{"formula": "Mo2GaC(0001) (P6_3/mmc) on MgMoN2(10-10) (P6_3/mmc)", "xc": "r2SCAN+rVV10", "shortest distance across [Å]": 2.31, "interface dipole [eV]": 1.23}
{"formula": "ordered Ta0.5Nb0.5Mo6", "sg": "#148", "case": "+0.75% biaxial strain in the (0001) plane", "xc": "r2SCAN", "density of states within about 0.4 eV of the Fermi level [states/eV per atom]": 0.519, "energy relative to the unstrained cell [meV/atom]": 2.252, "mean in-plane stress, positive in tension [GPa]": 2.905}
{"formula": "NbPd3Te3", "sg": "Pnma", "xc": "r2SCAN+rVV10", "density [g/cm³]": 8.60, "energy above competing phases [meV/atom]": 65, "cohesive energy [eV/atom]": 4.34, "states at Fermi level [per eV per atom]": 0.31}
{"formula": "kesterite Cu2ZnSnSe4", "sg": "#82", "case": "zinc-on-tin antisite defect (ZnSn), in the growth that favours it most", "xc": "r2SCAN with HSE06 band edges", "remark": "further charges may be stable", "formation energy with Fermi level at valence band top (charge -1) [eV]": 1.86, "formation energy with Fermi level at valence band top (charge -2) [eV]": 2.05}
{"formula": "CoNi2Cu2", "sg": "R-3m", "xc": "r2SCAN", "density [g/cm³]": 9.25, "energy above competing phases [meV/atom]": 33, "cohesive energy [eV/atom]": 4.34, "states at Fermi level [per eV per atom]": 0.76}
{"formula": "γ-GeSe", "sg": "#186", "case": "at 300 K", "xc": "r2SCAN+rVV10", "cubic forces at classical thermal displacements percent of harmonic": 19, "four phonon percent of heat carrying phonons scattering": 7, "tunnelling percent of conductivity": 2}
{"formula": "Sr4Bi3", "sg": "#220", "xc": "r2SCAN+rVV10", "formation energy [eV per atom]": -1.10}
{"formula": "Ta(100) (Im-3m) on PbS(100) (Fm-3m)", "xc": "r2SCAN+rVV10", "shortest distance across [Å]": 2.43, "interface dipole [eV]": -0.22}
{"formula": "Y2ZrO5", "sg": "Pnma", "case": "at 600 K", "xc": "r2SCAN", "lattice thermal conductivity [W/(m K)]": 3.6, "isotopically pure lattice thermal conductivity [W/(m K)]": 3.7, "lattice thermal conductivity in 100 nm grains [W/(m K)]": 3.1, "lattice thermal diffusivity [mm²/s]": 1.1, "isochoric heat capacity [MJ/(m³ K)]": 3.29, "heat capacity weighted anharmonic linewidth percent of frequency": 4.2}
{"formula": "ordered Zr0.5Ti0.5As", "sg": "#187", "xc": "r2SCAN", "unscreened plasma energy of free electrons [eV]": 2.49, "least unscreened plasma energy over polarisations [eV]": 1.90, "lowest plasmon [eV]": 18.80, "plasmonic quality −ε1/ε2 at 633 nm": 0.02, "sunlight absorbed by an opaque piece [%]": 47, "daylight through a 10 nm film [%]": 33}
{"formula": "amorphous Ta73Ni27", "xc": "r2SCAN", "remark": "a learned potential made the glass; some cells are partly ordered; not converged", "thermopower at 300 K [μV/K]": 1.7}
{"formula": "amorphous Si94Zn6 oxide", "xc": "r2SCAN+rVV10", "remark": "a learned potential made the glass; the cells have voids", "harmonic heat capacity (100 K) [J/(g K)]": 0.259, "harmonic heat capacity (150 K) [J/(g K)]": 0.403, "harmonic heat capacity (200 K) [J/(g K)]": 0.524, "harmonic heat capacity (250 K) [J/(g K)]": 0.626, "harmonic heat capacity (300 K) [J/(g K)]": 0.713, "harmonic heat capacity (400 K) [J/(g K)]": 0.846}
{"formula": "BaSn2VF8", "sg": "#2", "xc": "r2SCAN+U", "field gradient Vzz (V) [×10²¹ V/m²]": -2.13, "field gradient's asymmetry (V)": 0.11, "quadrupole coupling size (V) [MHz]": 2.67, "highest NQR line (V) [MHz]": 0.572}
{"formula": "ordered GdAgTe0.5Se1.5", "sg": "#8", "xc": "r2SCAN+rVV10 shifted to the HSE06 gap", "refractive index at long wavelengths": 2.89, "electronic permittivity": 8.32, "refractive index at 589 nm": 3.42, "birefringence at long wavelengths": 0.085, "birefringence at 589 nm": 0.112, "onset of direct absorption at 1 per μm [eV]": 2.05}
{"formula": "Y2VO4(AsO4)", "sg": "#119", "case": "at 600 K", "xc": "r2SCAN", "frequency below which heat is carried (50%) [cm-1]": 76, "frequency below which heat is carried (90%) [cm-1]": 199}
{"formula": "PtCoO2(01-12) (R-3m) on PbBi2S4(001) (Pnma)", "xc": "r2SCAN+rVV10", "remark": "this method failed a lab check: work of separation", "work of separation [J/m²]": 1.03}